First-principles data

Calculations on CaSb$_{2}$O$_{4}$ (space group #139) with QSGW with the vertex yield an E$_{g}$ (QSGW with vertex corrections) of 2.58 eV and a lowest direct QP bandgap (QSGW incl. vertex correction) of 2.94 eV.